DFT results

Sc2MoTc3 (space group P63/mmc) by DFT-r2SCAN → formation energy -0.3 eV/atom
copper mercury tin telluride (Cu2HgSnTe4) (space group Pnma) by r2SCAN+rVV10 → formation energy -0.1 eV/atom
zirconium platinum germanide (Zr3Pt4Ge4) (space group Immm) by PET-OMat-S (machine-learned potential) → formation energy -0.8 eV/atom
CoNi4Cu intermetallic (space group P4/mmm) by DFT-r2SCAN → formation energy 0.0 eV/atom
SrGa2P2 (space group P2/m) by DFT-r2SCAN → formation energy -0.8 eV/atom
potassium strontium arsenide (KSrAs) (space group F-43m) by RPA@r2SCAN → formation energy -0.9 eV/atom
potassium gold hydride (K7AuH5) (space group Cmcm) by r2SCAN+rVV10 → formation energy -0.2 eV/atom
tantalum vanadium boride (TaVB4) (space group Immm) by PET-OMat-S (machine-learned potential) → formation energy -0.7 eV/atom